Computed values

[DFT-r2SCAN] LiPaO3 [R-3, No. 148]: conventional cell volume (hexagonal axes, 30 atoms) = 419.1 Å³
[DFT-r2SCAN] AlB2-type chromium diboride: conventional cell volume = 23.52 Å³, number of formula units Z = 1, volume per atom = 7.840 Å³
[r²SCAN+rVV10] RbFeF3 [R-3m, No. 166]: unit cell volume (hexagonal axes, 60 atoms) = 881.4 Å³
[OFR2] Ru2TiAl [Pmma]: unit cell volume (8 atoms) = 109.8 Å³, volume per atom = 13.73 Å³
[DFT-r2SCAN] YCoC [P42/mmc, No. 131]: volume of the unit cell = 91.62 Å³, number of atoms in the cell = 6
[vdW-DF-cx] Ta2NbMoC3 [R3m, No. 160]: volume of the conventional unit cell (hexagonal axes) = 251.5 Å³, number of atoms in the cell = 21, volume per atom = 11.98 Å³
[DFT-PBEsol] cubic zirconium(IV) oxide: unit cell volume (Z = 4) = 129.9 Å³
[DFT-PBE] VW3 [Fm-3m]: unit cell volume (Z = 4) = 247.2 Å³, volume per atom = 15.45 Å³
[DFT-r2SCAN] Sc3CrO6 [R-3, No. 148]: unit cell volume (hexagonal axes) = 680.4 Å³, number of atoms in the cell = 60, volume per atom = 11.34 Å³
[TM] CrCo3 [Pmmm] (remark: doubtful): cell volume (4 atoms) = 41.67 Å³
[DFT-r2SCAN] Sc2SbSe [P-6m2]: volume of the conventional unit cell (Z = 1) = 93.64 Å³
[r²SCAN+rVV10] TlCdAsBr6 [P312, No. 149]: cell volume = 297.5 Å³, number of formula units Z = 1
[PET-OMat-S (machine-learned potential)] Zr5TaRu8Ga2 [P2/m, No. 10]: unit cell volume = 261.9 Å³, number of formula units Z = 1
[EAM (force field)] Fe6Pt4NiPd [I4/mmm, No. 139]: unit cell volume = 304.4 Å³, number of formula units Z = 2, volume per atom = 12.68 Å³
[DFT-r2SCAN] Mg6In2Al [P-62m, No. 189]: conventional cell volume (Z = 1) = 196.7 Å³
[r²SCAN+U+rVV10] K3MnBr5 [P63/mcm]: unit cell volume (18 atoms) = 536.0 Å³, volume per atom = 29.78 Å³
[DFT-r2SCAN] Hg3Ga6S11 [P1, No. 1]: volume of the unit cell = 470.0 Å³, number of atoms in the cell = 20
[r²SCAN+rVV10] Tl3PmSe3 [P21/m, No. 11]: volume of the unit cell = 457.1 Å³, number of formula units Z = 2
[rev-vdW-DF2] Se2S [P1]: cell volume (6 atoms) = 173.3 Å³
[SevenNet-0+D3(BJ) (machine-learned potential)] monoclinic aluminum orthoniobate: volume of the conventional unit cell (24 atoms) = 288.7 Å³
[DFT-PBEsol] ordered In0.75Ga0.25S [Cmcm, No. 63]: conventional cell volume (32 atoms) = 769.2 Å³
[r²SCANh] Na5Bi2Ti4Nb3O7F28 [P1, No. 1]: unit cell volume (Z = 1) = 716.4 Å³
[MS-PBEl] CsCuS [Cmcm, No. 63]: unit cell volume (12 atoms) = 476.6 Å³
[r²SCAN+rVV10] TlInH [P1, No. 1]: conventional cell volume (6 atoms) = 142.0 Å³